Task: estimate the r²SCAN result for trigonal Al₅Ga₂₇Cd₇AgN₃₂ (#156).
Answer: unit cell volume 885.6 Å³ and number of atoms in the cell 72